Simulation summary

Task: estimate the r²SCAN result for NaLiTiO3 in C2/c.
Answer: E_form -2.72 eV atom⁻¹

Q: What does r2SCAN+rVV10 give for YZnSbTe in R3m?
A: The E_form is -0.71 eV atom⁻¹.

Q: What does r2SCAN+U give for SrLaCuFeO5 in Cc?
A: The E_form is -2.44 eV atom⁻¹.

Q: What does r²SCAN give for SmCu2Si2 in I4/mmm?
A: The E_form is -0.64 eV atom⁻¹.